Simulation summary

1. Ti$_{2}$NbAu (P4/mmm): r2SCAN colour CIELAB (L*) 79, colour CIELAB (a*) 2, colour CIELAB (b*) 4, colour CIELAB (C*) 4
2. Cu2HgSnTe2S2 (No. 5): r2SCAN+rVV10 colour CIELAB (L*) 63, colour CIELAB (a*) 0.00, colour CIELAB (b*) 1, colour CIELAB (C*) 1
3. YMnIr (Imma): r2SCAN colour CIELAB (L*) 77, colour CIELAB (a*) 3, colour CIELAB (b*) 3, colour CIELAB (C*) 5
4. Ag3TiTe4 (P-43m): r2SCAN+rVV10 colour CIELAB (L*) 65, colour CIELAB (a*) -9, colour CIELAB (b*) 14, colour CIELAB (C*) 17
5. SrPt$_{2}$InSn (P2$_{1}$/m): r2SCAN colour CIELAB (L*) 84, colour CIELAB (a*) -3, colour CIELAB (b*) 12, colour CIELAB (C*) 13
6. PdZn (C2/m): r2SCAN colour CIELAB (L*) 81, colour CIELAB (a*) 1, colour CIELAB (b*) 8, colour CIELAB (C*) 8
7. SrCu$_{2}$Zn$_{5}$ (Immm): r2SCAN colour CIELAB (L*) 92, colour CIELAB (a*) -1, colour CIELAB (b*) 5, colour CIELAB (C*) 5
8. Ca$_{4}$Ag$_{3}$Zn (Pmm2): r2SCAN colour CIELAB (L*) 87, colour CIELAB (a*) -1, colour CIELAB (b*) 3, colour CIELAB (C*) 3
9. PrCuSn$_{2}$ (Cmcm): r2SCAN colour CIELAB (L*) 80, colour CIELAB (a*) 1, colour CIELAB (b*) 3, colour CIELAB (C*) 3
10. CuGe$_{3}$P$_{4}$ (Pmn2$_{1}$): r2SCAN colour CIELAB (L*) 71, colour CIELAB (a*) -1, colour CIELAB (b*) -5, colour CIELAB (C*) 5
11. MgTi$_{3}$Ni$_{4}$ (R-3m): r2SCAN colour CIELAB (L*) 73, colour CIELAB (a*) -3, colour CIELAB (b*) -5, colour CIELAB (C*) 6
12. Zr2Ti2Co (C2/m): r2SCAN colour CIELAB (L*) 80, colour CIELAB (a*) 0.00, colour CIELAB (b*) 3, colour CIELAB (C*) 3
13. ordered Mg$_{0.75}$Zn$_{0.25}$ (Cmcm): r2SCAN colour CIELAB (L*) 95, colour CIELAB (a*) 0.00, colour CIELAB (b*) -1, colour CIELAB (C*) 1
14. Ir$_{3}$Ge$_{7}$ (Im-3m): r2SCAN colour CIELAB (L*) 75, colour CIELAB (a*) 1, colour CIELAB (b*) -4, colour CIELAB (C*) 4
15. HfNiPd$_{2}$ (P4/mmm): r2SCAN colour CIELAB (L*) 83, colour CIELAB (a*) 1, colour CIELAB (b*) 2, colour CIELAB (C*) 2
16. Hf$_{2}$TiPdN (P4/mmm): r2SCAN colour CIELAB (L*) 75, colour CIELAB (a*) 0.00, colour CIELAB (b*) -1, colour CIELAB (C*) 1
17. Y$_{6}$AsS$_{5}$ (C2/m): r2SCAN colour CIELAB (L*) 80, colour CIELAB (a*) 7, colour CIELAB (b*) 77, colour CIELAB (C*) 78
18. Y$_{3}$Rh$_{4}$As$_{4}$ (Immm): r2SCAN colour CIELAB (L*) 74, colour CIELAB (a*) 0.00, colour CIELAB (b*) 0.00, colour CIELAB (C*) 0.00
19. SrMgZnIn2 (I-4m2): r2SCAN colour CIELAB (L*) 81, colour CIELAB (a*) -5, colour CIELAB (b*) 6, colour CIELAB (C*) 8
20. Sr2CuAu3Sb4 (P-4m2): r2SCAN+rVV10 colour CIELAB (L*) 74, colour CIELAB (a*) -1, colour CIELAB (b*) -2, colour CIELAB (C*) 2
21. Sr$_{2}$PdZn$_{3}$Ga$_{4}$ (P-4m2): r2SCAN colour CIELAB (L*) 84, colour CIELAB (a*) 3, colour CIELAB (b*) 12, colour CIELAB (C*) 12
22. ScAl8 (I4/mmm): r2SCAN colour CIELAB (L*) 91, colour CIELAB (a*) -1, colour CIELAB (b*) 1, colour CIELAB (C*) 1
23. Hf4NiGa (I422): r2SCAN colour CIELAB (L*) 77, colour CIELAB (a*) 4, colour CIELAB (b*) 4, colour CIELAB (C*) 6
24. Sr$_{3}$Pd$_{7}$Pt$_{2}$ (R-3m): r2SCAN colour CIELAB (L*) 80, colour CIELAB (a*) -1, colour CIELAB (b*) 4, colour CIELAB (C*) 4
25. Hf6C3O2N (C2/m): r2SCAN colour CIELAB (L*) 86, colour CIELAB (a*) -6, colour CIELAB (b*) 26, colour CIELAB (C*) 27
26. Co$_{5}$Pt$_{4}$ (I4/mmm): r2SCAN colour CIELAB (L*) 85, colour CIELAB (a*) 0.00, colour CIELAB (b*) 1, colour CIELAB (C*) 1
27. Li2Ca7TlN2 (Cmmm): r2SCAN colour CIELAB (L*) 60, colour CIELAB (a*) -2, colour CIELAB (b*) 6, colour CIELAB (C*) 6
28. CeAu2In (Fm-3m): r2SCAN colour CIELAB (L*) 79, colour CIELAB (a*) -3, colour CIELAB (b*) 13, colour CIELAB (C*) 14
29. Sb$_{3}$Se$_{4}$ (C2/m): r2SCAN+rVV10 colour CIELAB (L*) 83, colour CIELAB (a*) -1, colour CIELAB (b*) -3, colour CIELAB (C*) 3
30. MgRh$_{2}$Ge$_{2}$ (I4/mmm): r2SCAN colour CIELAB (L*) 78, colour CIELAB (a*) -2, colour CIELAB (b*) 8, colour CIELAB (C*) 8
31. Sc$_{4}$Ru$_{2}$PdCu (R-3m): r2SCAN colour CIELAB (L*) 74, colour CIELAB (a*) 6, colour CIELAB (b*) 4, colour CIELAB (C*) 7
32. SrLaRh$_{4}$ (F-43m): r2SCAN colour CIELAB (L*) 81, colour CIELAB (a*) 9, colour CIELAB (b*) 10, colour CIELAB (C*) 13